Calculated properties

With r2SCAN+rVV10, we obtain for a film of silicon(100) on strontium peroxide (001) an interfacial work of separation of 2.84 J/m^2, a shortest distance across the interface of 1.57 Å and an interface dipole barrier of -0.209 eV.

With r2SCAN+rVV10, we obtain for Fm-3m LaTe(100) on Pm-3m MgPd(110) an interfacial work of separation of 1.50 J/m^2, a shortest distance across the interface of 2.81 Å and a contact potential difference V_CPD of -1.35 eV.

With r2SCAN+rVV10, we obtain for a film of Zr₂InN(0001) on barium hexafluorosilicate (11-20) (remark: this method failed a lab check: work of separation) an interfacial work of separation of 0.612 J/m^2.

With r2SCAN+rVV10, we obtain for a film of diniobium carbide (201) on titanium monoboride (101) an interfacial work of separation of 6.66 J/m^2, a shortest distance across the interface of 2.08 Å and a contact potential difference V_CPD of 0.68 eV.

With r2SCAN+rVV10, we obtain for P63/mmc InGaO3(11-20) on I-4 Cu2ZnGeTe4(100) an interfacial work of separation of 0.63 J/m^2, a shortest distance across the interface of 1.98 Å and an interface dipole barrier of -0.24 eV.

Calculations on a film of rhombohedral indium monoselenide (0001) on SrGeTeO₆(0001) with r2SCAN+rVV10 yield an interfacial work of separation of 0.311 J/m^2, a shortest distance across the interface of 3.14 Å and an interface dipole barrier of 0.592 eV.

With r2SCAN+rVV10, we obtain for a film of InGaP₂(100) [zincblende (110)] on ruthenium diarsenide (010) an interfacial work of separation of 1.68 J/m^2, a shortest distance across the interface of 2.43 Å and an interface dipole barrier of 0.28 eV.

Calculations on a film of AlB2-type yttrium disilicide (11-20) on CdZnTe₂(100) [zincblende (110)], coincidence cell 3 with r2SCAN+rVV10 (remark: this method failed a lab check: work of separation) yield an interfacial work of separation of 0.454 J/m^2.

Calculations on a film of zinc oxide (0001)A on tungsten disulfide (0001) with r2SCAN+rVV10 yield an interfacial work of separation of 0.59 J/m^2, a shortest distance across the interface of 2.59 Å and an interface dipole barrier of 0.52 eV.

Calculations on Fm-3m BaO(100) on Cmc21 BaMgF4(010) with r2SCAN+rVV10 yield an interfacial work of separation of 0.470 J/m^2, a shortest distance across the interface of 2.56 Å and an interface dipole barrier of -0.844 eV.

Calculations on Sn(100) on N-ended TaN(10−12) (tungsten carbide structure) with r2SCAN+rVV10 yield an interfacial work of separation of 1.23 J/m^2, a contact angle θ of 0 deg and a vertical distance across the interface of 1.83 Å.

With r2SCAN+rVV10, we obtain for a film of copper(110) on tetragonal hafnium oxide (100), coincidence cell 2 (remark: this method failed a lab check: work of separation) an interfacial work of separation of 1.87 J/m^2.

Calculations on a film of Ba₃As₂O₈(0001) on platinum tetrafluoride (100) with r2SCAN+rVV10 yield an interfacial work of separation of 0.85 J/m^2, a shortest distance across the interface of 2.77 Å and an interface dipole barrier of -5.00 eV.

With r2SCAN+rVV10, we obtain for a film of tetragonal zirconia(001) on silicon disulfide (010) an interfacial work of separation of 0.19 J/m^2, a shortest distance across the interface of 3.06 Å and an interface dipole barrier of 0.19 eV.

Calculations on a film of Sc₅Si₃(10-10) on barium stannate (110) with r2SCAN+rVV10 (remark: this method failed a lab check: work of separation) yield an interfacial work of separation of 3.60 J/m^2.

Calculations on a film of strontium bismuth tantalate (100) on Ca₃Ti₂O₇(100) with r2SCAN+rVV10 yield an interfacial work of separation of 1.75 J/m^2, a shortest distance across the interface of 2.28 Å and an interface dipole barrier of 3.04 eV.